In₂O₃ (#60), -0.75% axial strain in the [010] direction by r2SCAN+D4 → static relative permittivity 13